Computed values

## YSb<sub>3</sub>S<sub>6</sub> in No. 11
r2SCAN + spin-orbit coupling results
remark: The undoped crystal's own electrons and holes change the coefficient by 10 μV/K or more up to 10¹⁸ per cm³ at 900 K, and the second set's often at heavier doping and lower temperature too. Those values hang on the gap, and on giving electrons and holes the same relaxation time. r2SCAN usually makes a gap too narrow. HSE06 gives these bands a gap of 1.49 eV
undoped Seebeck coefficient along the best-conducting direction at 600 K: -317 uV/K
undoped Seebeck coefficient along the best-conducting direction at 900 K: -192 uV/K
intrinsic S at T = 600 K along the principal axis with the second-largest σ: -520 uV/K
intrinsic S at T = 900 K along the principal axis with the second-largest σ: -400 uV/K
thermoelectric power of the undoped crystal along its least conducting principal axis at 600 K: 427 uV/K
thermoelectric power of the undoped crystal along its least conducting principal axis at 900 K: 298 uV/K

## InV<sub>2</sub>O<sub>6</sub> in No. 11
r2SCAN results
volume: 10.8 A^3/atom